DFT results

## TaRhO$_{4}$ (I4$_{1}$md, No. 109), positive charge carriers (holes)
HSE06 + SOC results
Seebeck coefficient at 900 K (doping 1e+18 per cm³): 756 μV/K
Seebeck coefficient at 900 K (doping 1e+19 per cm³): 558 μV/K
Seebeck coefficient at 900 K (doping 1e+20 per cm³): 361 μV/K
Seebeck coefficient at 900 K (doping 1e+21 per cm³): 175 μV/K

## NbSiAs (P4/nmm), electrons
r²SCAN + SOC results
remark: The undoped crystal's own electrons and holes change the coefficient by 10 μV/K or more up to 10²¹ per cm³ at 300 K, up to 10²¹ at 600 K and up to 10²¹ at 900 K, and the second set's often at heavier doping and lower temperature too. Those values, of which some even have their sign reversed, hang on the overlap, and on giving electrons and holes the same relaxation time. r2SCAN can close a real gap. HSE06 gives these bands no gap
Seebeck coefficient at 900 K (doping 1e+18 per cm³): -10 μV/K
Seebeck coefficient at 900 K (doping 1e+19 per cm³): -10 μV/K
Seebeck coefficient at 900 K (doping 1e+20 per cm³): -13 μV/K
Seebeck coefficient at 900 K (doping 1e+21 per cm³): -31 μV/K

## CdSiAsP (Cc, No. 9), positive charge carriers (holes)
r²SCAN + SOC results
Seebeck coefficient at 900 K (doping 1e+18 per cm³): 679 μV/K
Seebeck coefficient at 900 K (doping 1e+19 per cm³): 483 μV/K
Seebeck coefficient at 900 K (doping 1e+20 per cm³): 300 μV/K
Seebeck coefficient at 900 K (doping 1e+21 per cm³): 149 μV/K

## PbTe (P6$_{3}$/mmc, No. 194), n-type carriers
HSE06 + SOC results
Seebeck coefficient at 900 K (doping 1e+18 per cm³): 1 μV/K
Seebeck coefficient at 900 K (doping 1e+20 per cm³): -57 μV/K

## PdK$_{2}$Se$_{2}$ (Immm, No. 71), positive charge carriers (holes)
HSE06 + SOC results
Seebeck coefficient at 900 K (doping 1e+18 per cm³): 725 μV/K
Seebeck coefficient at 900 K (doping 1e+19 per cm³): 527 μV/K
Seebeck coefficient at 900 K (doping 1e+20 per cm³): 330 μV/K
Seebeck coefficient at 900 K (doping 1e+21 per cm³): 151 μV/K

## Zn$_{2}$MgO$_{3}$ (Imm2, No. 44), positive charge carriers (holes)
r²SCAN + SOC results
Seebeck coefficient at 900 K (doping 1e+18 per cm³): 824 μV/K
Seebeck coefficient at 900 K (doping 1e+19 per cm³): 626 μV/K
Seebeck coefficient at 900 K (doping 1e+20 per cm³): 429 μV/K
Seebeck coefficient at 900 K (doping 1e+21 per cm³): 241 μV/K

## Ag2HgGeTe3Se (Cm), holes
HSE06 + SOC results
Seebeck coefficient at 900 K (doping 1e+18 per cm³): -81 μV/K
Seebeck coefficient at 900 K (doping 1e+19 per cm³): 306 μV/K
Seebeck coefficient at 900 K (doping 1e+20 per cm³): 222 μV/K
Seebeck coefficient at 900 K (doping 1e+21 per cm³): 110 μV/K

## MgP4 (P21/c), electrons
HSE06 + SOC results
Seebeck coefficient at 900 K (doping 1e+18 per cm³): -612 μV/K
Seebeck coefficient at 900 K (doping 1e+19 per cm³): -419 μV/K
Seebeck coefficient at 900 K (doping 1e+20 per cm³): -227 μV/K
Seebeck coefficient at 900 K (doping 1e+21 per cm³): -66 μV/K

## Mo$_{2}$ScO$_{7}$F (P2/c, No. 13), positive charge carriers (holes)
HSE06 + SOC results
Seebeck coefficient at 900 K (doping 1e+18 per cm³): 784 μV/K
Seebeck coefficient at 900 K (doping 1e+19 per cm³): 586 μV/K
Seebeck coefficient at 900 K (doping 1e+20 per cm³): 389 μV/K
Seebeck coefficient at 900 K (doping 1e+21 per cm³): 199 μV/K

## ordered Mg$_{0.75}$Hg$_{0.25}$S (Pmn2$_{1}$, No. 31), positive charge carriers (holes)
r²SCAN + SOC results
Seebeck coefficient at 900 K (doping 1e+18 per cm³): 796 μV/K
Seebeck coefficient at 900 K (doping 1e+19 per cm³): 598 μV/K
Seebeck coefficient at 900 K (doping 1e+20 per cm³): 400 μV/K
Seebeck coefficient at 900 K (doping 1e+21 per cm³): 208 μV/K

## Y$_{2}$VO$_{8}$As (I$\bar{4}$m2, No. 119), positive charge carriers (holes)
r²SCAN + SOC results
Seebeck coefficient at 900 K (doping 1e+18 per cm³): 874 μV/K
Seebeck coefficient at 900 K (doping 1e+19 per cm³): 676 μV/K
Seebeck coefficient at 900 K (doping 1e+20 per cm³): 478 μV/K
Seebeck coefficient at 900 K (doping 1e+21 per cm³): 282 μV/K

## Rb2(OH)Br (P21/m), holes
r²SCAN + SOC results
remark: The holes are so heavy that they may hop rather than move in bands, which the calculation assumes
Seebeck coefficient at 900 K (doping 1e+18 per cm³): 898 μV/K
Seebeck coefficient at 900 K (doping 1e+19 per cm³): 700 μV/K
Seebeck coefficient at 900 K (doping 1e+20 per cm³): 501 μV/K
Seebeck coefficient at 900 K (doping 1e+21 per cm³): 301 μV/K

## HoHO (F$\bar{4}$3m, No. 216), positive charge carriers (holes)
HSE06 results
Seebeck coefficient at 900 K (doping 1e+18 per cm³): 877 μV/K
Seebeck coefficient at 900 K (doping 1e+19 per cm³): 679 μV/K
Seebeck coefficient at 900 K (doping 1e+20 per cm³): 480 μV/K
Seebeck coefficient at 900 K (doping 1e+21 per cm³): 282 μV/K

## Na2ZnAlF7 (Imma), electrons
HSE06 + SOC results
Seebeck coefficient at 900 K (doping 1e+18 per cm³): -559 μV/K
Seebeck coefficient at 900 K (doping 1e+19 per cm³): -362 μV/K
Seebeck coefficient at 900 K (doping 1e+20 per cm³): -176 μV/K

## In$_{2}$SiTe$_{6}$ (C2/c, No. 15), positive charge carriers (holes)
r²SCAN + SOC results
remark: The undoped crystal's own electrons and holes change the coefficient by 10 μV/K or more up to 10¹⁹ per cm³ at 900 K, and the second set's often at heavier doping and lower temperature too. Those values, of which some even have their sign reversed, hang on the gap, and on giving electrons and holes the same relaxation time. r2SCAN usually makes a gap too narrow. HSE06 gives these bands a gap of 1.22 eV
Seebeck coefficient at 900 K (doping 1e+18 per cm³): -60 μV/K
Seebeck coefficient at 900 K (doping 1e+19 per cm³): 455 μV/K
Seebeck coefficient at 900 K (doping 1e+20 per cm³): 327 μV/K
Seebeck coefficient at 900 K (doping 1e+21 per cm³): 132 μV/K

## SrBa$_{2}$F$_{6}$ (Immm, No. 71), n-type carriers
r²SCAN + SOC results
Seebeck coefficient at 900 K (doping 1e+18 per cm³): -558 μV/K
Seebeck coefficient at 900 K (doping 1e+19 per cm³): -362 μV/K
Seebeck coefficient at 900 K (doping 1e+20 per cm³): -180 μV/K
Seebeck coefficient at 900 K (doping 1e+21 per cm³): -88 μV/K

## glauberite Na$_{2}$CaS$_{2}$O$_{8}$, n-type carriers
HSE06 + SOC results
Seebeck coefficient at 900 K (doping 1e+18 per cm³): -555 μV/K
Seebeck coefficient at 900 K (doping 1e+19 per cm³): -358 μV/K
Seebeck coefficient at 900 K (doping 1e+20 per cm³): -173 μV/K

## MgCsH$_{3}$ (R$\bar{3}$m, No. 166), positive charge carriers (holes)
r²SCAN + SOC results
Seebeck coefficient at 900 K (doping 1e+18 per cm³): 768 μV/K
Seebeck coefficient at 900 K (doping 1e+19 per cm³): 570 μV/K
Seebeck coefficient at 900 K (doping 1e+20 per cm³): 371 μV/K
Seebeck coefficient at 900 K (doping 1e+21 per cm³): 176 μV/K

## GaCaSrGeN (P2$_{1}$/m, No. 11), n-type carriers
r²SCAN + SOC results
remark: The undoped crystal's own electrons and holes change the coefficient by 10 μV/K or more up to 10¹⁸ per cm³ at 300 K, up to 10²⁰ at 600 K and up to 10²⁰ at 900 K, and the second set's often at heavier doping and lower temperature too. Those values, of which some even have their sign reversed, hang on the gap, and on giving electrons and holes the same relaxation time. r2SCAN usually makes a gap too narrow. HSE06 gives these bands a gap of 0.49 eV
Seebeck coefficient at 900 K (doping 1e+18 per cm³): 102 μV/K
Seebeck coefficient at 900 K (doping 1e+19 per cm³): 78 μV/K
Seebeck coefficient at 900 K (doping 1e+20 per cm³): -136 μV/K
Seebeck coefficient at 900 K (doping 1e+21 per cm³): -111 μV/K

## Zn2SiO4 (R-3), holes
HSE06 + SOC results
Seebeck coefficient at 900 K (doping 1e+18 per cm³): 820 μV/K
Seebeck coefficient at 900 K (doping 1e+19 per cm³): 622 μV/K
Seebeck coefficient at 900 K (doping 1e+20 per cm³): 424 μV/K
Seebeck coefficient at 900 K (doping 1e+21 per cm³): 230 μV/K

## half-Heusler SnAuTm, positive charge carriers (holes)
HSE06 results
Seebeck coefficient at 900 K (doping 1e+18 per cm³): 6 μV/K
Seebeck coefficient at 900 K (doping 1e+19 per cm³): 31 μV/K
Seebeck coefficient at 900 K (doping 1e+20 per cm³): 161 μV/K
Seebeck coefficient at 900 K (doping 1e+21 per cm³): 78 μV/K

## HoNaRb$_{2}$F$_{6}$ (I4/m, No. 87), n-type carriers
HSE06 results
Seebeck coefficient at 900 K (doping 1e+18 per cm³): -547 μV/K
Seebeck coefficient at 900 K (doping 1e+19 per cm³): -350 μV/K
Seebeck coefficient at 900 K (doping 1e+20 per cm³): -166 μV/K

## ThAs2 (Pnma), electrons
r²SCAN + SOC results
remark: The undoped crystal's own electrons and holes change the coefficient by 10 μV/K or more up to 10²⁰ per cm³ at 300 K, up to 10²⁰ at 600 K and up to 10²⁰ at 900 K, and the second set's often at heavier doping and lower temperature too. Those values, of which some even have their sign reversed, hang on the overlap, and on giving electrons and holes the same relaxation time. r2SCAN can close a real gap. HSE06 gives these bands no gap
Seebeck coefficient at 900 K (doping 1e+18 per cm³): 25 μV/K
Seebeck coefficient at 900 K (doping 1e+19 per cm³): 23 μV/K
Seebeck coefficient at 900 K (doping 1e+20 per cm³): -4 μV/K
Seebeck coefficient at 900 K (doping 1e+21 per cm³): -72 μV/K

## rhombohedral ScCuO$_{2}$, positive charge carriers (holes)
r²SCAN + SOC results
Seebeck coefficient at 900 K (doping 1e+18 per cm³): 878 μV/K
Seebeck coefficient at 900 K (doping 1e+19 per cm³): 679 μV/K
Seebeck coefficient at 900 K (doping 1e+20 per cm³): 481 μV/K
Seebeck coefficient at 900 K (doping 1e+21 per cm³): 281 μV/K

## PdK$_{2}$H$_{4}$ (I4/mmm, No. 139), n-type carriers
HSE06 + SOC results
Seebeck coefficient at 900 K (doping 1e+18 per cm³): -631 μV/K
Seebeck coefficient at 900 K (doping 1e+19 per cm³): -434 μV/K
Seebeck coefficient at 900 K (doping 1e+20 per cm³): -246 μV/K
Seebeck coefficient at 900 K (doping 1e+21 per cm³): -115 μV/K

## Ga$_{4}$CdSb$_{4}$S (R3m, No. 160), n-type carriers
HSE06 + SOC results
Seebeck coefficient at 900 K (doping 1e+18 per cm³): -329 μV/K
Seebeck coefficient at 900 K (doping 1e+19 per cm³): -205 μV/K
Seebeck coefficient at 900 K (doping 1e+20 per cm³): -149 μV/K

## Li2TiSiO5 (P4/nmm), holes
HSE06 + SOC results
Seebeck coefficient at 900 K (doping 1e+18 per cm³): 719 μV/K
Seebeck coefficient at 900 K (doping 1e+19 per cm³): 521 μV/K
Seebeck coefficient at 900 K (doping 1e+20 per cm³): 326 μV/K
Seebeck coefficient at 900 K (doping 1e+21 per cm³): 160 μV/K

## CuLa$_{2}$SbS$_{5}$ (Ima2, No. 46), n-type carriers
r²SCAN + SOC results
Seebeck coefficient at 900 K (doping 1e+18 per cm³): -712 μV/K
Seebeck coefficient at 900 K (doping 1e+19 per cm³): -513 μV/K
Seebeck coefficient at 900 K (doping 1e+20 per cm³): -316 μV/K
Seebeck coefficient at 900 K (doping 1e+21 per cm³): -122 μV/K

## V$_{2}$Ba$_{3}$Se$_{8}$ (R$\bar{3}$m, No. 166), positive charge carriers (holes)
r²SCAN + SOC results
remark: The undoped crystal's own electrons and holes change the coefficient by 10 μV/K or more up to 10¹⁸ per cm³ at 900 K, and the second set's often at heavier doping and lower temperature too. Those values hang on the gap, and on giving electrons and holes the same relaxation time. r2SCAN usually makes a gap too narrow. HSE06 gives these bands a gap of 1.50 eV
Seebeck coefficient at 900 K (doping 1e+18 per cm³): 512 μV/K
Seebeck coefficient at 900 K (doping 1e+19 per cm³): 441 μV/K
Seebeck coefficient at 900 K (doping 1e+20 per cm³): 256 μV/K
Seebeck coefficient at 900 K (doping 1e+21 per cm³): 121 μV/K

## BaTeS$_{3}$ (Pnma, No. 62), n-type carriers
r²SCAN + SOC results
Seebeck coefficient at 900 K (doping 1e+18 per cm³): -710 μV/K
Seebeck coefficient at 900 K (doping 1e+19 per cm³): -512 μV/K
Seebeck coefficient at 900 K (doping 1e+20 per cm³): -315 μV/K
Seebeck coefficient at 900 K (doping 1e+21 per cm³): -130 μV/K

## InAsSe$_{3}$ (C2/m, No. 12), positive charge carriers (holes)
HSE06 + SOC results
Seebeck coefficient at 900 K (doping 1e+18 per cm³): 162 μV/K
Seebeck coefficient at 900 K (doping 1e+19 per cm³): 464 μV/K
Seebeck coefficient at 900 K (doping 1e+20 per cm³): 278 μV/K
Seebeck coefficient at 900 K (doping 1e+21 per cm³): 87 μV/K

## Ta$_{2}$La$_{2}$O$_{7}$F$_{2}$ (C2/m, No. 12), n-type carriers
r²SCAN + SOC results
Seebeck coefficient at 900 K (doping 1e+18 per cm³): -771 μV/K
Seebeck coefficient at 900 K (doping 1e+19 per cm³): -573 μV/K
Seebeck coefficient at 900 K (doping 1e+20 per cm³): -374 μV/K
Seebeck coefficient at 900 K (doping 1e+21 per cm³): -170 μV/K